With r2SCAN meta-GGA, we obtain for NpB2 in P6/mmm a Np 6d electron count per atom (filled states) of 2.5, an occupied Np 6d band center relative to the Fermi level of -3.36 eV, a Np 5f electron count per atom (filled states) of 3.9, an occupied Np 5f band center relative to the Fermi level of -1.02 eV, a B 2p electron count per atom (filled states) of 2.2 and an occupied B 2p band center relative to the Fermi level of -3.48 eV.
Calculations on Sc2Ti2GeSi in P4mm with r2SCAN meta-GGA yield a Sc 3d electron count per atom (filled states) of 1.8, an occupied Sc 3d band center relative to the Fermi level of -1.67 eV, a Ti 3d electron count per atom (filled states) of 2.9, an occupied Ti 3d band center relative to the Fermi level of -1.55 eV, a Ge 4s electron count per atom (filled states) of 1.4 and an occupied Ge 4s band center relative to the Fermi level of -8.82 eV.
With r2SCAN meta-GGA, we obtain for AuSn in Fm-3m an Au 5d electron count per atom (filled states) of 9.6, an occupied Au 5d band center relative to the Fermi level of -4.90 eV, a Sn 5s electron count per atom (filled states) of 1.7, an occupied Sn 5s band center relative to the Fermi level of -6.98 eV, a Sn 5p electron count per atom (filled states) of 2.5 and an occupied Sn 5p band center relative to the Fermi level of -3.44 eV.
With r2SCAN meta-GGA, we obtain for Ba2RhPt3Ge4 in P-4m2 a Ba 5p electron count per atom (filled states) of 6.0, an occupied Ba 5p band center relative to the Fermi level of -13.16 eV, a Rh 4d electron count per atom (filled states) of 8.5, an occupied Rh 4d band center relative to the Fermi level of -2.47 eV, a Pt 5d electron count per atom (filled states) of 9.0 and an occupied Pt 5d band center relative to the Fermi level of -3.59 eV.
With r2SCAN meta-GGA, we obtain for SrLaIn4 in F-43m a La 5d electron count per atom (filled states) of 2.3, an occupied La 5d band center relative to the Fermi level of -1.71 eV, a La 4f electron count per atom (filled states) of 0.1, an occupied La 4f band center relative to the Fermi level of -1.12 eV, an In 5s electron count per atom (filled states) of 1.1 and an occupied In 5s band center relative to the Fermi level of -5.48 eV.
Calculations on Ba3Mg7Zn4 in C2/m with r2SCAN meta-GGA yield a Ba 5p electron count per atom (filled states) of 6.0, an occupied Ba 5p band center relative to the Fermi level of -13.86 eV, a Zn 3d electron count per atom (filled states) of 10 and an occupied Zn 3d band center relative to the Fermi level of -7.25 eV.
Calculations on Ni3Pd3Pt in R-3 with r2SCAN meta-GGA yield a Ni 3d electron count per atom (filled states) of 8.7, an occupied Ni 3d band center relative to the Fermi level of -2.16 eV, a Pd 4d electron count per atom (filled states) of 9.3, an occupied Pd 4d band center relative to the Fermi level of -2.98 eV, a Pt 5d electron count per atom (filled states) of 9.0 and an occupied Pt 5d band center relative to the Fermi level of -3.45 eV.
With r2SCAN meta-GGA, we obtain for V6SnGe in Amm2 a V 3d electron count per atom (filled states) of 4.0, an occupied V 3d band center relative to the Fermi level of -1.60 eV, a Sn 5s electron count per atom (filled states) of 1.3, an occupied Sn 5s band center relative to the Fermi level of -8.71 eV, a Sn 5p electron count per atom (filled states) of 3.2 and an occupied Sn 5p band center relative to the Fermi level of -3.60 eV.